Calculated properties

HSE06 hybrid DFT gives RaSnH₆ [R3̄] a calculated electronic band gap of 2.38 eV.
r2SCAN meta-GGA gives TiRu₃ [P6₃/mmc] (on the lattice of MoRu3) a lowest q = 0 optical phonon frequency ν_opt (minus sign if imaginary) of 84.97 cm^-1.
r2SCAN meta-GGA gives Ba₂Pt₃InGa₄ [P4̄m2] a volume-specific absorption cross-section σ_abs/V of a small sphere in H₂O (400–700 nm) of 23 μm²/μm³ and a volume-specific absorption cross-section σ_abs/V of a small sphere in H₂O (700–1350 nm) of 5.5 μm²/μm³.
r2SCAN with HSE06 band edges predicts that IrGe on 4H-SiC(0001) (remark: this method failed its lab check) has an electron Schottky barrier of 1.73 eV and a hole Schottky barrier of 1.41 eV.
r2SCAN+rVV10 gives Pr3TiSb5 [P63/mcm] a ΔEf of -1.09 eV/atom.
r2SCAN meta-GGA gives ScRh2IrB [P4/mmm] an unscreened free-carrier plasma energy ħω_p of 3.73 eV, a minimum unscreened plasma energy over polarizations of 3.64 eV, a lowest plasmon energy ħω_pl of 14.41 eV, a solar absorptance at zero transmittance of 48 %, a light transmittance τv of a 10 nm layer of 16 % and a bandwidth of hyperbolic dispersion of 0.00 eV.
r2SCAN meta-GGA predicts that La₂EuH₈ [Immm] has a first-neighbor distance r(Eu–H) of 2.36 Å, a NN H–H separation of 2.36 Å and a first-neighbor distance r(La–H) of 2.38 Å.
r2SCAN meta-GGA predicts that LaRh₂GaAs [P4/nmm] has an average Bader volume per La atom of 20.6 Å^3, an average Bader volume per Rh atom of 19.5 Å^3, an average Bader volume per Ga atom of 15.1 Å^3 and an average Bader volume per As atom of 17.9 Å^3.
HSE06 hybrid DFT predicts that C incorporated on the As sublattice at the Al₀.₅Ga₀.₅As-on-GaAs(001) interface (1.56×10¹⁴ per cm²) has a segregation energy from bulk GaAs of -0.21 eV, a segregation energy from bulk Al₀.₅Ga₀.₅As of -0.07 eV and a dopant energy in bulk Al₀.₅Ga₀.₅As relative to bulk GaAs of -0.15 eV.
r2SCAN meta-GGA predicts that magnesium metasilicate [Pbcn] (at 600 K) has a third-order anharmonic force in classically sampled thermal configurations as a percent of the harmonic force of 19, a percentage contribution of four-phonon processes to the scattering of heat-carrying phonons of 15 and an off-diagonal contribution to lattice thermal conductivity in percent of 36.
HSE06 hybrid DFT predicts that In in place of Al or Ga at the interface of AlN on GaN(0001) (2.85×10¹⁴ per cm²) has an energy at the Ga site in bulk GaN relative to the main interface site of 0.14 eV, an energy difference (Ga site in the 3rd atomic plane of GaN minus main interface site) of 0.14 eV, an energy difference ΔE (Al site in the 2nd AlN atomic plane minus main interfacial site) of 0.00 eV and an energy at the Al site in bulk AlN relative to the main interface site of 0.01 eV.
r2SCAN meta-GGA predicts that Th₃Ru [Pnma] has a G of 27 GPa and a Young's modulus of elasticity of 70 GPa.